First-principles data

orthorhombic FeMnYO5 (#55) | r2SCAN+U | Mn atomic magnetic moment μ(Mn): -2.53 Bohr magnetons | Fe atomic magnetic moment μ(Fe): 3.83 Bohr magnetons
triclinic C4H16Br3CeO4 (#2) | r2SCAN+rVV10 | Ce atomic magnetic moment μ(Ce): 0.96 Bohr magnetons